Computed values

## Zr₈Au₄Zn₃Hg (Immm)
MACE-MPA-0 (machine-learned potential) results
cell volume V: 628.9 Å³
number of atoms in the cell: 32

## HfW2NbSi4 (Pmm2)
GGA-PBEsol results
volume of the unit cell: 123.3 Å³
number of atoms in the cell: 8

## tetragonal SrC₂
AM05 results
conventional cell volume: 112.6 Å³
number of formula units Z: 2

## MoRu3 (P63/mmc)
MS0 results
volume of the unit cell: 110.9 Å³
number of formula units Z: 2